DFT results

DFT-LDA predicts that O3 Pb1 Ti1 (No. 99) (at 12 GPa) has a theoretical band gap of 1.47 eV.

hybrid DFT (HSE06) predicts that Ag1 Te1 Tl1 (No. 62) has a theoretical least direct gap of 1.24 eV.

DFT (r2SCAN) gives CeRhTl5 (P4/mmm) a theoretical band gap of 0.00 eV.

DFT (r2SCAN) gives Ge2 Mo1 Nb2 (No. 127) a volume of 16.2 Å³/atom.